According to r2SCAN, Ti2NiP2 (space group Cmc2_1, No. 36) has a total magnetic moment per atom of 0.0 μ_B/atom.
At the r2SCAN+rVV10 level, Sb(SO4)F (space group P2_1/m, No. 11) shows a total magnetic moment per atom of 0.0 μ_B/atom.